DFT results

[MACE-MPA-0+D3(BJ) (machine-learned potential)] TiMnIrGe (titanium manganese iridium germanide) [F-43m, #216]: arithmetic mean of the Voigt and Reuss shear moduli = 86.91 GPa, Young's modulus (Voigt–Reuss–Hill average) = 229.3 GPa, elastic stiffness c11 = 283.6 GPa, elastic stiffness c12 = 175.7 GPa, elastic stiffness c44 = 119.6 GPa, Hill-averaged Poisson ratio = 0.319
[r2SCAN] AuCu3-type YbIn3: crystal cohesive energy = 2.80 eV atom⁻¹
[r²SCAN+rVV10 shifted to the HSE06 gap] C14H8Cl2 [P-1, #2]: index of refraction at 25° to the a-axis for a wavelength of 589 nm = 1.75, refractive index at 589 nm for light polarized at 49° to b = 2.45, index of refraction at 589 nm for light polarized 40° from the c-axis = 2.61
[r2SCAN] MgAg5 intermetallic [Cmmm, #65]: worst-axis ρ_0λ = 10.0 ×10⁻¹⁶ Ω m²
[r²SCAN+rVV10] Sb2Te3/BiBrTe vdW heterojunction: binding energy E_b = 13.07 meV Å⁻², vertical distance between the layers = 3.657 angstrom
[r²SCAN+rVV10] Sr2AgZrSe5 (strontium silver zirconium selenide) [Cmc21, #36]: V_zz(Ag) = -4.10 ×10²¹ V/m², η_Q(Ag) = 0.09, V_zz(Zr) = -4.01 ×10²¹ V/m², η_Q(Zr) = 0.21, Zr quadrupolar coupling constant C_Q (absolute value) = 17.1 MHz, highest Zr NQR frequency = 5.07 MHz
[r²SCAN+U] Fr2NaFeF6 (francium sodium iron fluoride) [Fm-3m, #225]: splitting between the top valence band and the next same-spin band = 0.00 eV
[r2SCAN] wurtzite-derived BeSiN2: thermal-expansion term (dE_g/dT)_TE at room temperature = 0.01 meV/K, ΔE_g from zero-point lattice expansion = 9 meV, thermal expansion contribution to the band gap renormalization at room temperature (including zero-point expansion) = 10 meV
[r2SCAN] MgMnPt6 [P4/mmm] (remark: metallic, and in good metals electrons carry most of the heat): electronic thermal conductivity at room temperature from the Wiedemann–Franz law (PBEsol) = 52 W/m·K, K/μ = 2.40, longitudinal sound velocity v_L = 4.41 km/s, speed of sound (transverse waves) = 2.28 km/s, v_m = 2.55 km/s, T_Debye = 308 K, amorphous limit of the lattice thermal conductivity = 0.82 W/m·K
[SevenNet-0 (machine-learned potential)] Ba3SnS4 (barium tin sulfide) [Pmm2, #25]: formation energy from the elements = -1.71 eV atom⁻¹
[r2SCAN] Pd15CuZn4 intermetallic [P4/mmm, #123]: Pd 4d projected DOS at the Fermi level (states/eV per Pd atom) = 1.13, Cu 3d projected DOS at the Fermi level (states/eV per Cu atom) = 0.16, Zn 3d projected DOS at the Fermi level (states/eV per Zn atom) = 0.015
[WC] Nb10CuAg [Cmmm], 1 + 1 superlattice: calculated energy gap = 0.00 eV
[r²SCAN+rVV10] a-Ge28Si24As8Se40 (at.%) (remark: a learned potential made the glass; its conductivities tend to be high): minimum thermal conductivity at room temperature (Cahill-Pohl model) = 0.45 W/m·K, Cahill minimum lattice thermal conductivity κ_min at high temperature = 0.46 W/m·K, longitudinal sound velocity = 3.40 km/s, transverse acoustic velocity = 1.94 km/s
[r2SCAN] LiRh4In3 intermetallic [I4/mmm, #139]: 4d orbital population per Rh atom (occupied states) = 8.5, occupied Rh 4d band centre relative to E_F = -1.94 eV, 5s orbital population per In atom (occupied states) = 1.0, occupied In 5s band centre relative to E_F = -6.32 eV, 5p orbital population per In atom (occupied states) = 2.0, occupied In 5p band centre relative to E_F = -3.43 eV
[r2SCAN] NbAuIn intermetallic [P63/mmc, #194], lattice fixed to that of NbAuAl: calculated energy gap = 0.00 eV
[r²SCAN+rVV10] film of Si(100) on Ba3GeO(010): shortest interatomic distance across the interface = 1.67 angstrom
[optPBE-vdW] hcp Ti: calculated energy gap = 0.00 eV; vs expt.: band gap 0 eV (a metal, no gap)
[r2SCAN] Cr4Ge3 (chromium germanide) [C2/m, #12]: calculated energy gap = 0.00 eV
[r2SCAN] NASICON-type CaZr4(PO4)6, absolute temperature 300 K: volumetric specific heat at constant volume = 1.86 MJ/(m³ K)
[r²SCAN with HSE06 band edges] Mg3Si6P8 [P4332, #212], vacant P site (Va_P), 24e site (0.11, 0.14, 0.38) (remark: further charges may be stable): E(+/0) - E_VBM = 1.26 eV, E_CBM - E(+/0) = 1.43 eV, E(0/−) - E_VBM = 1.53 eV, E_CBM - E(0/−) = 1.15 eV
[r²SCAN+rVV10] BaS3 (barium sulfide) [P-421m, #113], (001)-oriented surface, terminated by 2 S over S: surface energy = 0.56 J m-2
[r2SCAN] CoPt3Al4 [R3]: lowest Γ-point phonon frequency excluding acoustic modes (imaginary reported as negative) = 97.36 cm⁻¹
[r2SCAN] K2CrTe3O12 [C2/m]: nearest-neighbour Te–O distance = 1.86 angstrom, nearest-neighbour Cr–O distance = 1.88 angstrom, nearest-neighbour K–O distance = 2.92 angstrom
[r²SCAN+rVV10] Ba2Zn2As2O(112) surface [P-4m2, #115]: surface energy = 0.72 J m-2
[r2SCAN] CsTlTeF6 [P3]: in-plane (ab) hole effective mass = 1.8 m_0, c-axis hole effective mass = 3.3 m_0
[r²SCAN+SOC] Ba5Bi2OSe [P4/mmm], electrons (remark: The undoped crystal's own electrons and holes change the coefficient by 10 μV/K or more up to 10¹⁸ per cm³ at 600 K and up to 10¹⁹ at 900 K, and the second set's often at heavier doping and lower temperature too. Those values, of which some even have their sign reversed, hang on the gap, and on giving electrons and holes the same relaxation time. r2SCAN usually makes a gap too narrow. HSE06 gives these bands a gap of 0.44 eV): maximum S²σ/τ at room temperature for abs(S) ≥ 100 μV/K = 2.3 ×10¹⁰ W/(m K² s), maximum S²σ/τ at 600 K for abs(S) ≥ 100 μV/K = 20 ×10¹⁰ W/(m K² s)
[OFR2] CsHgAlF6 (cesium mercury aluminum fluoride) [P312, #149]: formation energy from the elements = -2.67 eV atom⁻¹
[HSE06] RhPdCuAl intermetallic [F-43m, #216], pressurized to 3 GPa: calculated energy gap = 0.00 eV
[r²SCAN+rVV10 with HSE06 band edges] Mo(111)/1L MoSi2N4 junction (remark: this method failed a lab check: a barrier's change between two contacts, against spectra): Φ_Bn = -0.0126 eV, Φ_Bp = 2.39 eV
[HSE06] AuSc3O6 (gold scandium oxide) [P-1, #2], (1-10)-oriented surface, terminated by half a plane of O over O, from the bulk band edges: valence band maximum below the vacuum level = 8.01 eV
[r2SCAN] AgGaAl6 intermetallic [P4/mmm, #123]: real part of the relative permittivity at 633 nm = -49, imaginary part of the dielectric constant at a wavelength of 633 nm = 19
[HSE06] UO2(OH)2 [Cmce, #64]: calculated minimum vertical gap between the valence and conduction bands = 3.91 eV, calculated band gap in the presence of spin-orbit coupling = 3.63 eV, calculated lowest direct energy gap with spin–orbit effects = 3.63 eV